Computed values

r²SCAN+rVV10 gives the Ba$_{2}$SiP$_{2}$ (0 1 1) surface [P2$_{1}$/c] (outermost layer Ba, subsurface BaP) an E$_{surf}$ of 0.72 J/m2.